Simulation summary

At the r2SCAN shifted to the HSE06 gap level, Na3LiZn2H8 (P-3m1) shows a direct-transition absorption onset at α = 1 × 10⁴ cm⁻¹ of 5.49 eV, a computed absorption onset energy minus bandgap of 0.43 eV, a direct-transition absorption onset at α = 10 × 10⁴ cm⁻¹ of 5.64 eV, an α$_{dir}$(589 nm) of 0.00 per μm and a photovoltaic efficiency limit of a 0.5 μm film from direct optical transitions of 0.0 %.
According to r2SCAN shifted to the HSE06 gap, PbSO3 (P21/m) has a direct-transition absorption onset at α = 1 × 10⁴ cm⁻¹ of 4.46 eV, a computed absorption onset energy minus bandgap of 0.01 eV, a direct-transition absorption onset at α = 10 × 10⁴ cm⁻¹ of 4.89 eV, an α$_{dir}$(589 nm) of 0.00 per μm and a photovoltaic efficiency limit of a 0.5 μm film from direct optical transitions of 0.0 %.
At the r2SCAN+rVV10 shifted to the HSE06 gap level, RbAgB$_2$Cl$_8$ (R$\bar{3}$) shows a direct-transition absorption onset at α = 1 × 10⁴ cm⁻¹ of 6.14 eV, a computed absorption onset energy minus bandgap of 0.39 eV, a direct-transition absorption onset at α = 10 × 10⁴ cm⁻¹ of 6.98 eV, an α$_{dir}$(589 nm) of 0.00 per μm and a photovoltaic efficiency limit of a 0.5 μm film from direct optical transitions of 0.0 %.
At the r2SCAN shifted to the HSE06 gap level, TlZnAlF$_6$ (Imma) shows a direct-transition absorption onset at α = 1 × 10⁴ cm⁻¹ of 7.07 eV, a computed absorption onset energy minus bandgap of 0.37 eV, a direct-transition absorption onset at α = 10 × 10⁴ cm⁻¹ of 7.46 eV, an α$_{dir}$(589 nm) of 0.00 per μm and a photovoltaic efficiency limit of a 0.5 μm film from direct optical transitions of 0.0 %.
At the r2SCAN shifted to the HSE06 gap level, Pb2Mg(BO3)2 (C2/m) shows a direct-transition absorption onset at α = 1 × 10⁴ cm⁻¹ of 4.14 eV, a computed absorption onset energy minus bandgap of 0.42 eV, a direct-transition absorption onset at α = 10 × 10⁴ cm⁻¹ of 4.51 eV, an α$_{dir}$(589 nm) of 0.00 per μm and a photovoltaic efficiency limit of a 0.5 μm film from direct optical transitions of 0.0 %.
According to r2SCAN shifted to the HSE06 gap, KAu(NO$_3$)$_4$ (P2$_1$/c) has a direct-transition absorption onset at α = 1 × 10⁴ cm⁻¹ of 3.90 eV, a computed absorption onset energy minus bandgap of 0.02 eV, a direct-transition absorption onset at α = 10 × 10⁴ cm⁻¹ of 4.03 eV, an α$_{dir}$(589 nm) of 0.00 per μm and a photovoltaic efficiency limit of a 0.5 μm film from direct optical transitions of 0.1 %.
According to r2SCAN shifted to the HSE06 gap, RbBiNb$_2$O$_7$ (Pmc2$_1$) has a direct-transition absorption onset at α = 1 × 10⁴ cm⁻¹ of 4.37 eV, a computed absorption onset energy minus bandgap of 0.48 eV, a direct-transition absorption onset at α = 10 × 10⁴ cm⁻¹ of 4.76 eV, an α$_{dir}$(589 nm) of 0.00 per μm and a photovoltaic efficiency limit of a 0.5 μm film from direct optical transitions of 0.0 %.
At the r2SCAN shifted to the HSE06 gap level, ZnReF6 (R-3) shows a direct-transition absorption onset at α = 1 × 10⁴ cm⁻¹ of 4.23 eV, a computed absorption onset energy minus bandgap of 0.18 eV, a direct-transition absorption onset at α = 10 × 10⁴ cm⁻¹ of 7.28 eV, an α$_{dir}$(589 nm) of 0.00 per μm and a photovoltaic efficiency limit of a 0.5 μm film from direct optical transitions of 0.0 %.
At the r2SCAN+U shifted to the HSE06 gap level, CeGaSn2Cl8 (P-1) shows a direct-transition absorption onset at α = 1 × 10⁴ cm⁻¹ of 4.82 eV, a computed absorption onset energy minus bandgap of 0.98 eV, a direct-transition absorption onset at α = 10 × 10⁴ cm⁻¹ of 5.71 eV, an α$_{dir}$(589 nm) of 0.00 per μm and a photovoltaic efficiency limit of a 0.5 μm film from direct optical transitions of 0.0 %.
At the r2SCAN+rVV10 shifted to the HSE06 gap level, LiAgAl$_2$Te$_4$ (I$\bar{4}$) shows a direct-transition absorption onset at α = 1 × 10⁴ cm⁻¹ of 2.90 eV, a computed absorption onset energy minus bandgap of 0.11 eV, a direct-transition absorption onset at α = 10 × 10⁴ cm⁻¹ of 3.37 eV, an α$_{dir}$(589 nm) of 0.00 per μm and a photovoltaic efficiency limit of a 0.5 μm film from direct optical transitions of 6.0 %.
At the r2SCAN+rVV10 shifted to the HSE06 gap level, SrCdIn2Cl6 (P4mm) shows a direct-transition absorption onset at α = 1 × 10⁴ cm⁻¹ of 4.57 eV, a computed absorption onset energy minus bandgap of 0.44 eV, a direct-transition absorption onset at α = 10 × 10⁴ cm⁻¹ of 4.89 eV, an α$_{dir}$(589 nm) of 0.00 per μm and a photovoltaic efficiency limit of a 0.5 μm film from direct optical transitions of 0.0 %.
At the r2SCAN+rVV10 shifted to the HSE06 gap level, Na$_3$Ho$_2$SbSe$_6$ (C2/m) (remark: 4f levels left out) shows a direct-transition absorption onset at α = 1 × 10⁴ cm⁻¹ of 3.03 eV, a computed absorption onset energy minus bandgap of 0.26 eV, a direct-transition absorption onset at α = 10 × 10⁴ cm⁻¹ of 3.09 eV, an α$_{dir}$(589 nm) of 0.00 per μm and a photovoltaic efficiency limit of a 0.5 μm film from direct optical transitions of 3.8 %.